We ran r2SCAN+rVV10 on monoclinic SiTe in #8 and found that its depth of the monolayer conduction band minimum below the vacuum level is 3.66 eV, its monolayer thickness excluding van der Waals radii is 4.00 angstrom, its bulk interlayer spacing is 7.00 angstrom and its closest interlayer contact distance is 3.88 angstrom.
We ran DFT (r2SCAN) on tetragonal ScSn2 in #141 and found that its bulk modulus is 69 GPa.
We ran DFT (r2SCAN) on cubic NbPdCu4 in #216 and found that its Nb-4d N(EF) per eV per Nb atom is 1.69, its Pd-4d N(EF) per eV per Pd atom is 0.35 and its Cu-3d N(EF) per eV per Cu atom is 0.18.
We ran r2SCAN on a learned potential's paths on Ta vacancy diffusion in β-Ta in #136 (path: the easiest that leads in all three directions) and found that its Em (3D) is 1.32 eV.
We ran hybrid DFT (HSE06) on monoclinic Cu2BeSiTeS3 in #7 and found that its calculated VBM–CBM gap is 2.82 eV.
We ran DFT (r2SCAN) on monoclinic ordered VW1.5Mo0.5 in #12 and found that its plasma energy is 5.93 eV, its Fermi velocity vF (rms) is 6.55 ×10⁵ m/s, its ρ·λ is 9.90 ×10⁻¹⁶ Ω m², its min. plasma freq. is 5.28 eV, its highest plasma frequency ωp in any direction is 6.45 eV and its resistivity × MFP along the best axis is 8.27 ×10⁻¹⁶ Ω m².
When hexagonal SrPd3AgIn in #187 is calculated with DFT (r2SCAN), the calculated VBM–CBM gap is 0.00 eV.
We ran PET-OMat-S (machine-learned potential) on Ga_Sn (4-fold site) in orthorhombic BaIr2Sn2 in #67 (1 in 12) and found that its ΔE_sub is 0.00 eV.
We ran HSE06 on a learned potential's paths on O vacancy diffusion in calcium ferrite-type CaAl2O4 in #62 (ion charge: -2, path: the easiest) and found that its activation energy for migration is 0.88 eV.
We ran DFT (r2SCAN) on rhombohedral CaPd4O8 in #166 and found that its mean density of states in a window of roughly ±0.4 eV centred on EF is 0.739 states/eV per atom.
When tetragonal Ti2Ni2GeSb in #122 (at 600 K) is calculated with DFT (r2SCAN), the wavenumber below which modes carry 50% of the heat in a polycrystal with 100 nm grains is 84 cm⁻¹ and the wavenumber below which modes carry 90% of the heat in a polycrystal with 100 nm grains is 186 cm⁻¹.
When orthorhombic LiAlTiO4 in #74 is calculated with r2SCAN with the gap of HSE06, with independent particles, the max. principal optical refractive index extrapolated to zero photon energy is 2.03 and the E0 (Wemple-DiDomenico model) is 8.2 eV.
When orthorhombic MnGa2WO8 in #65 (at 600 K) is calculated with r2SCAN+U, the phononic part of the thermal conductivity is 3.8 W/mK, the phonon thermal conductivity of the isotopically pure crystal is 3.8 W/mK, the phonon thermal conductivity κph in grains of size 100 nm is 3.4 W/mK, the lattice thermal diffusivity αL is 1.0 mm²/s, the isochoric volumetric heat capacity is 3.70 MJ/(m³ K) and the heat-capacity-weighted anharmonic phonon linewidth as a percentage of frequency is 6.4.
We ran DFT (r2SCAN) on orthorhombic FeCoAl12 in #38 and found that its a-axis plasma energy is 3.9 eV, its ωp (E ∥ b) is 2.9 eV and its ωp (E ∥ c) is 3.7 eV.
We ran DFT (r2SCAN) on orthorhombic Zr6O11 in #25 and found that its atomic volume is 11.9 A^3/atom.
We ran r2SCAN+rVV10 on triclinic NaHg2Cl5 in #1 and found that its shortest Hg–Cl bond length is 2.33 angstrom and its shortest Na–Cl bond length is 2.68 angstrom.
When rhombohedral YCu3Se3 in #148 is calculated with DFT (r2SCAN), the bulk modulus is 67 GPa.
When rhombohedral BiSbTeSe2 in #160 is calculated with optB86b-vdW, the interlayer sliding barrier is 3.82 meV/Å².
When monoclinic Ca8Bi3Sb3 in #5 is calculated with r2SCAN+rVV10, the mean force-constant self-term for Ca is 56 N/m, the mean force-constant self-term for Bi is 64 N/m and the mean force-constant self-term for Sb is 70 N/m.
When tetragonal CrNi4 in #87 is calculated with MACE-MPA-0 (machine-learned potential), the second-order elastic constant C44 is 139.0 GPa, the ν (Hill average) is 0.290, the polycrystalline longitudinal sound velocity is 6.269 km s⁻¹, the transverse sound velocity vt of the polycrystalline aggregate is 3.410 km s⁻¹ and the Debye temperature (elastic) is 508.0 K.
When ZrNi12In3 in P4/mmm is calculated with DFT (r2SCAN), the plasma energy is 2.90 eV, the Fermi velocity vF (rms) is 2.38 ×10⁵ m/s, the ρ·λ is 18.1 ×10⁻¹⁶ Ω m², the min. plasma freq. is 2.26 eV, the highest plasma frequency ωp in any direction is 3.18 eV and the resistivity × MFP along the best axis is 15.2 ×10⁻¹⁶ Ω m².
When orthorhombic Co2SnP in #59 is calculated with DFT (r2SCAN), the L* (CIELAB colour) is 74, the a* value is 4, the b* value is 5 and the C* value in CIELAB color space is 6.
When C15H8Co2MoO8 in P-1 is calculated with r2SCAN+rVV10, the energy above the ground-state hull is 350 meV atom⁻¹, the cohesive energy of the solid is 5.46 eV per atom and the mass per unit volume is 2.21 g/cm³.
We ran r2SCAN+rVV10 on tetragonal Mg3SnTe4 in #121 and found that its Vzz at the Sn nucleus is -0.179 ×10²¹ V/m², its EFG asymmetry parameter η at the Sn site is 0.00, its Vzz at the Te nucleus is 6.11 ×10²¹ V/m² and its EFG asymmetry parameter η at the Te site is 0.48.
When Heusler Co2MnGa in #225 (+1.5% uniaxial strain along [111]) is calculated with hybrid DFT (HSE06) (remark: doubtful), the lowest optical phonon frequency at Γ (imaginary shown as negative) is 166.7 cm⁻¹.
We ran hybrid DFT (HSE06) on Al vacancy in wurtzite AlN in P63mc and found that its (-2/-3) defect level above the top of the valence band is 2.80 eV and its (-2/-3) defect level below the bottom of the conduction band is 2.80 eV.
When monoclinic MnOF2 in #14 is calculated with r2SCAN+U, the bulk-to-shear modulus ratio is 1.83, the longitudinal wave speed cL is 4.25 km s⁻¹, the vt is 2.39 km s⁻¹, the Debye velocity is 2.66 km s⁻¹, the Debye temperature (ΘD) is 336 K and the glass limit of κ_lat is 0.90 W/mK.
When tetragonal CaLa3Zn4 in #123 is calculated with DFT (r2SCAN), the formation enthalpy is -0.31 eV per atom.
When tetragonal Sr11Ir4O24 in #88 is calculated with DFT (r2SCAN), the phonon free energy Fph(50 K) is 55 meV atom⁻¹, the phonon free energy Fph(100 K) is 52 meV atom⁻¹, the phonon free energy Fph(200 K) is 40 meV atom⁻¹, the phonon free energy Fph(298 K) is 18 meV atom⁻¹, the phonon free energy Fph(600 K) is -85 meV atom⁻¹ and the phonon free energy Fph(1000 K) is -279 meV atom⁻¹.
We ran r2SCAN+U on triclinic AgCoPO4 in #2 (at 300 K) and found that its lattice contribution to the thermal conductivity along a within one grain of size 100 nm is 1.0 W/mK, its grain-interior phonon thermal conductivity parallel to b at 100 nm grain size is 1.2 W/mK and its lattice contribution to the thermal conductivity along c within one grain of size 100 nm is 1.1 W/mK.
When tetragonal MoCuZn in #99 is calculated with hybrid DFT (HSE06), the calculated VBM–CBM gap is 0.00 eV.
We ran r2SCAN+U+rVV10 and HSE06 on tetragonal CoMnSe2 in #115 and found that its static relative permittivity is 9.4.